crystal; space group; functional; remark; net moment [μB per atom]
TiFePt2; P4/mmm, tetragonal; r²SCAN; -; 0.5
Bi25FeO39; P1, triclinic; r²SCAN+U; -; 0.1
TiMoC; P4/nmm, tetragonal; r²SCAN; -; 0.0
ScNbGe; P4/nmm, tetragonal; r²SCAN; -; 0.2
Na2LiNpBr6; R3, rhombohedral; r²SCAN+U; -; 0.4
Ba2PdTaO6; Fm-3m; r²SCAN; -; 0.0
Gd3SbO7; Cmcm, orthorhombic; r²SCAN; the magnetic order is undecided; 0.0
BaCuPu2N4; Cmcm, orthorhombic; r²SCAN; -; 0.9
Ti2Mo2AgCu5; P4mm, tetragonal; r²SCAN+rVV10; -; 0.1
Na11Zr24N36; P-31m, trigonal; r²SCAN; -; 0.0
YZrIrO6; Pc; r²SCAN; -; 0.0
SrLa2Rh; R3m, rhombohedral; r²SCAN; -; 0.0
AgHg2GaS4; I-42m, tetragonal; r²SCAN; -; 0.0
Ni11Ir; P-3m1, trigonal; r²SCAN; the magnetic order is undecided; 0.7
CaMo6S8; R-3; r²SCAN; -; 0.0
Zr2TiV; Fm-3m, cubic; r²SCAN; -; 0.1